Simulation summary

orthorhombic CaLuGaO$_4$ (space group Pnma) by r2SCAN meta-GGA => conduction-band effective mass 0.43 mₑ
InGa2AlO6 (space group R-3) by GGA-PBEsol => conduction-band effective mass 0.26 mₑ
tetragonal Zn$_4$AsNCl$_2$ (space group I$\bar{4}$) by r2SCAN meta-GGA => conduction-band effective mass 0.21 mₑ
orthorhombic HfPb$_2$GeO$_8$ (space group Cmm2) by mBJ => conduction-band effective mass 0.29 mₑ